Simulation summary

Within r2SCAN+rVV10, Ba3SbP (P21/c) is found to have a formation energy per atom of -1.25 eV atom⁻¹.
Within r²SCAN, Cd2Zn4S3Se3 (P3m1) is found to have a formation energy per atom of -0.83 eV atom⁻¹.
Within r²SCAN, W<sub>4</sub>SiB (P4/mcc) is found to have a formation energy per atom of -0.18 eV atom⁻¹.
IrPtNiSi<sub>3</sub> (R3m) was studied in PET-OMat-S (machine-learned potential), where its formation energy per atom equals -0.42 eV atom⁻¹.
Sc<sub>8</sub>C<sub>2</sub>N<sub>3</sub> (C2/m) was studied in r²SCAN, where its formation energy per atom equals -1.26 eV atom⁻¹.
CsCrOsO6 (P312) was studied in r²SCAN, where its formation energy per atom equals -1.59 eV atom⁻¹.
Within r²SCAN, Y<sub>4</sub>ZrN<sub>5</sub> (I4/m) is found to have a formation energy per atom of -2.03 eV atom⁻¹.
Ra<sub>3</sub>SrBi<sub>2</sub>O<sub>9</sub> (P-3m1) was studied in r²SCAN, where its formation energy per atom equals -2.14 eV atom⁻¹.